Calculated properties

r2SCAN run on tetragonal Ca2IrZn3Ge4 [P-4m2] finished: interband ε2 (0.5 eV) = 63, interband ε2 (0.75 eV) = 38, interband ε2 (1 eV) = 36, interband ε2 (1.25 eV) = 29, interband ε2 (1.5 eV) = 17, interband ε2 (2 eV) = 11
r2SCAN run on tetragonal CoNi3 [P4/mmm], (110) slab, 3.5 Å film finished: net moment = 1.03 μB/atom